Simulation summary

| Formula | Space group | Case | Functional | Remark | Result |
|---|---|---|---|---|---|
| a-Ta28.57O71.43 (at.%) | - | Yb_Ta center, mean value for the sites sampled | DFT-HSE06 | this method failed its lab check; a learned potential made the glass; often metastable | transition level above valence band (-2/-3) 5.13 eV; transition level below conduction band (-2/-3) -0.24 eV |
| BiSF | P3m1, trigonal | - | r²SCAN+D3(BJ) | - | lowest optical phonon at the zone centre (negative if imaginary) 113.5 cm⁻¹ |
| LaNiGa2 | Cmmm | (010) surface, ending in Ga over La | DFT-r2SCAN | - | tensile surface stress averaged over directions 1.0 N/m |
| MnCO3 | P2/c | - | r²SCAN+U | - | mean electron mass 1.50 m_e |